Compound	Symmetry	Method	Result
MnTcBr₆	P-31m, No. 162	r²SCAN+U+rVV10	magnitude of the Tc quadrupole coupling constant 1.84 MHz; highest Tc NQR frequency 0.306 MHz; zz component of the Br electric-field-gradient tensor in its principal axis system 29.5 ×10²¹ V/m²; Br quadrupolar asymmetry parameter ηQ 0.76; magnitude of the Br quadrupole coupling constant 220 MHz; highest Br NQR frequency 120 MHz
Ba4BiScTi4O15	Cmmm	DFT (r2SCAN)	magnitude of the Sc quadrupole coupling constant 27.3 MHz; highest Sc NQR frequency 5.72 MHz
NiPdAl₂	P4/mmm, No. 123	DFT (r2SCAN)	magnitude of the Pd quadrupole coupling constant 24.4 MHz; highest Pd NQR frequency 7.32 MHz; zz component of the Al electric-field-gradient tensor in its principal axis system -0.05 ×10²¹ V/m²; Al quadrupolar asymmetry parameter ηQ 0.04; magnitude of the Al quadrupole coupling constant 0.174 MHz; highest Al NQR frequency 0.052 MHz
SrMgIn₂	Cmcm, No. 63	DFT (r2SCAN)	magnitude of the Mg quadrupole coupling constant 0.655 MHz; highest Mg NQR frequency 0.184 MHz; zz component of the In electric-field-gradient tensor in its principal axis system 4.99 ×10²¹ V/m²; In quadrupolar asymmetry parameter ηQ 0.89; magnitude of the In quadrupole coupling constant 93.2 MHz; highest In NQR frequency 14.5 MHz
Ca₂Mn₂Si₄O₁₁(OH)₄·2H₂O	C2, No. 5	r²SCAN+U	magnitude of the Mn quadrupole coupling constant 17.1 MHz; highest Mn NQR frequency 4.57 MHz
Hf₆RuSb₂	P-62m, No. 189	DFT (r2SCAN)	magnitude of the Sb quadrupole coupling constant 35.6 MHz; highest Sb NQR frequency 10.7 MHz
TiCuGe	P-62m	DFT (r2SCAN)	magnitude of the Cu quadrupole coupling constant 1.80 MHz; highest Cu NQR frequency 0.999 MHz
Na₂PdIn₂O₆	C2/m, No. 12	DFT (r2SCAN)	magnitude of the In quadrupole coupling constant 157 MHz; highest In NQR frequency 26.1 MHz
MgAl₄VO₈	R3m, No. 160	r²SCAN+U	magnitude of the V quadrupole coupling constant 1.88 MHz; highest V NQR frequency 0.403 MHz
Sr₂Au₄GaSn₃	P-4m2, No. 115	DFT (r2SCAN)	magnitude of the Ga quadrupole coupling constant 14.6 MHz; highest Ga NQR frequency 7.29 MHz
SrTi(AsO₄)₂	C2/m, No. 12	DFT (r2SCAN)	magnitude of the Ti quadrupole coupling constant 28.1 MHz; highest Ti NQR frequency 6.00 MHz; zz component of the As electric-field-gradient tensor in its principal axis system -7.31 ×10²¹ V/m²; As quadrupolar asymmetry parameter ηQ 0.15; magnitude of the As quadrupole coupling constant 55.0 MHz; highest As NQR frequency 27.6 MHz
BaCaMg₂Rh	P4/mmm, No. 123	DFT (r2SCAN)	magnitude of the Ca quadrupole coupling constant 4.68 MHz; highest Ca NQR frequency 1.00 MHz; zz component of the Mg electric-field-gradient tensor in its principal axis system -2.99 ×10²¹ V/m²; magnitude of the Mg quadrupole coupling constant 14.4 MHz; highest Mg NQR frequency 4.29 MHz